{"formula": "Pb2HfTiO6", "sg": "P4mm", "xc": "PBEsol", "unit cell volume [Å³]": 134.0, "number of formula units Z": 1}
{"formula": "In3AlP2As2", "sg": "R3m", "xc": "r²SCAN", "unit cell volume (hexagonal axes) [Å³]": 615.9, "number of formula units Z": 3}
{"formula": "Ag2CO3", "sg": "C2/m", "xc": "optB86b-vdW", "conventional cell volume [Å³]": 305.0, "number of formula units Z": 4}
{"formula": "AgGaSTe", "sg": "Cc", "xc": "BEEF-vdW", "unit cell volume [Å³]": 435.3, "number of atoms in the cell": 16}
{"formula": "BaCaHfSnO6", "sg": "F-43m", "xc": "r²SCAN", "unit-cell volume [Å³]": 552.4, "number of atoms in the cell": 40, "volume per atom [Å³]": 13.81}
{"formula": "In2S2Te", "sg": "I41md", "xc": "PET-OMAD-S (machine-learned potential)", "volume of the unit cell [Å³]": 617.8, "number of atoms in the cell": 20}
{"formula": "YHfPt4Ga2", "sg": "P-6m2", "xc": "r²SCAN", "unit cell volume [Å³]": 143.0, "number of formula units Z": 1}
{"formula": "Fe5RhPt2", "sg": "I4/mmm", "xc": "PBEsol", "unit-cell volume (16 atoms) [Å³]": 202.9, "volume per atom [Å³]": 12.68}
{"formula": "La2TeS", "sg": "P63/mmc", "xc": "PET-MAD-S 1.6 (machine-learned potential)", "cell volume V [Å³]": 237.4, "number of formula units Z": 2}
{"formula": "TiNbCu3Al", "sg": "Amm2", "xc": "HSE12s", "unit cell volume (12 atoms) [Å³]": 171.1}
{"formula": "Na4SnGeBr2Cl6", "sg": "Cm", "xc": "r2SCAN+rVV10", "cell volume [Å³]": 735.8, "number of atoms in the cell": 28}
{"formula": "Ti2Ta2Ni11Te", "sg": "I-4m2", "xc": "r²SCAN", "cell volume (64 atoms) [Å³]": 848.0, "volume per atom [Å³]": 13.25}
{"formula": "rhombohedral La2MnCoO6", "xc": "PBE", "unit cell volume (hexagonal axes) [Å³]": 354.3, "number of atoms in the cell": 30}
{"formula": "Mg5Ir6Al", "sg": "Immm", "xc": "PBEsol", "cell volume [Å³]": 345.5, "number of formula units Z": 2}
{"formula": "ZnIn2SnN4", "sg": "Pm", "xc": "LDA", "unit cell volume [Å³]": 113.4, "number of formula units Z": 1}
{"formula": "Cs2TlPbF6", "sg": "Fm-3m", "xc": "r2SCAN+rVV10", "unit cell volume (Z = 4) [Å³]": 853.6}
{"formula": "VFe2Al", "sg": "Fm-3m", "xc": "r²SCAN", "cell volume [Å³]": 181.1, "number of atoms in the cell": 16, "volume per atom [Å³]": 11.32}
{"formula": "V6Rh7Bi7", "sg": "P1", "xc": "r2SCAN+rVV10", "volume of the unit cell (Z = 1) [Å³]": 404.2}
{"formula": "In4Al2B2Sb7As", "sg": "Amm2", "xc": "r²SCAN", "cell volume V [Å³]": 901.7, "number of atoms in the cell": 32}
{"formula": "FePdPt4P", "sg": "P4/mmm", "xc": "r²SCAN", "cell volume V (7 atoms) [Å³]": 104.1, "volume per atom [Å³]": 14.87}
{"formula": "V4Mo3Tc", "sg": "Pmmm", "xc": "r²SCAN", "unit cell volume (8 atoms) [Å³]": 116.0, "volume per atom [Å³]": 14.50}
{"formula": "PbSnO2", "sg": "P4mm", "xc": "rev-vdW-DF2", "cell volume [Å³]": 75.89, "number of formula units Z": 1, "volume per atom [Å³]": 18.97}
{"formula": "Pd(BF4)F", "sg": "Cmcm", "xc": "r²SCAN", "volume of the conventional unit cell [Å³]": 455.8, "number of formula units Z": 4}
{"formula": "SrCu2As2", "sg": "C2/m", "xc": "r²SCAN", "unit-cell volume (Z = 2) [Å³]": 187.7, "volume per atom [Å³]": 18.77}